Calculated properties

| Formula | Symmetry | Theory | Result |
|---|---|---|---|
| cubic gallium nitride | - | Stillinger-Weber (force field) | conventional cell volume 91.87 Å³; number of formula units Z 4; volume per atom 11.48 Å³ |
| Bi2MgTe4 | R-3m | DFT (r2SCAN) | unit cell volume (hexagonal axes) 708.8 Å³; number of formula units Z 3 |
| Zr9TiIn2 | Pmmm | DFT (PBEsol) | cell volume (12 atoms) 257.2 Å³; volume per atom 21.43 Å³ |
| Pd3Au | Pmm2 | DFT (PBEsol) | volume of the conventional unit cell 60.85 Å³; number of formula units Z 1 |
| alpha-Fe2O3 | R-3c | DFT-LDA | unit cell volume (hexagonal axes) 244.8 Å³; number of atoms in the cell 30; volume per atom 8.160 Å³ |
| GaAl4P4As | R3m | hybrid DFT (HSE06) | volume of the unit cell (hexagonal axes) 626.7 Å³; number of atoms in the cell 30; volume per atom 20.89 Å³ |
| PdSbAs | Pmn21 | r²SCAN-L | unit-cell volume 130.1 Å³; number of atoms in the cell 6; volume per atom 21.69 Å³ |
| B2 RhAl | Pm-3m | SevenNet-l3i5 (machine-learned potential) | unit-cell volume 27.16 Å³; number of formula units Z 1 |
| Ta4Ge3Sn | Pm | r²SCAN+SOC | cell volume 152.3 Å³; number of formula units Z 1; volume per atom 19.04 Å³ |
| silver trifluoride (AgF3) | R-3c | hybrid DFT (HSE06) | cell volume V (hexagonal axes) 365.8 Å³; number of atoms in the cell 24 |
| Ca2BiIO6 | R3 | hybrid DFT (HSE06) | volume of the conventional unit cell (hexagonal axes) 478.5 Å³; number of atoms in the cell 30 |
| Al3Si2AsS2 | P3m1 | hybrid DFT (HSE06) | cell volume V (8 atoms) 182.2 Å³; volume per atom 22.77 Å³ |
| Au2HfAl | Fm-3m | B3LYP | cell volume 296.5 Å³; number of formula units Z 4 |
| Pb2CuWS6 | I4/m | DFT (PBEsol) | cell volume V (20 atoms) 401.3 Å³ |
| P3Se2S2 | C2/m | DFT (PBEsol) | unit cell volume 291.7 Å³; number of atoms in the cell 14; volume per atom 20.84 Å³ |
| MgGa2 | R-3m | TM | volume of the conventional unit cell (hexagonal axes, 9 atoms) 185.0 Å³ |